Computed values

formula & space group & functional & remark & result \\
\hline
orthorhombic Mg5Se3S2 & Cmc2_1 & DFT-r2SCAN & - & magnetic moment 0.00 μB/formula unit \\
Ta4Pd & Fmmm & DFT-r2SCAN & - & net magnetic moment 0.00 μB per formula unit \\
trigonal TiMnNaF6 & P312 & DFT-PBEsol & the magnetic order is undecided & total spin moment 0.00 μB per formula unit \\
Li3W(PO4)2 & C2/m & r2SCAN+U & - & magnetic moment 0.00 μB/formula unit \\
hexagonal Cd2PtGdMg2 & P-62m & PBE+U & another spin order may be lower & magnetic moment per formula unit 7.42 μB \\
NiO & Fm-3m & r2SCAN+U & - & total spin moment 0.00 μB/formula unit \\
orthorhombic TiFeRbS3 & Cmcm & DFT-r2SCAN & - & total spin moment per formula unit 0.00 μB \\
BaMn2O4 & Pbcn & r2SCAN+U & - & magnetic moment 0.00 μB/formula unit \\
monoclinic molybdenum(VI) oxide & Pc & DFT-r2SCAN & - & net moment m per formula unit 0.00 Bohr magnetons \\
MnFe2Si & Fm-3m & DFT-PBE & other calculations of this phase find no net moment & total magnetic moment 3.00 μB per formula unit \\
orthorhombic NiFeF4 & Cmmm & DFT-PBEsol & - & magnetic moment per formula unit 2.29 μB \\
GdAu2Sn4 & Pnma & PBE+U & another spin order may be lower & magnetic moment per formula unit 7.38 μB \\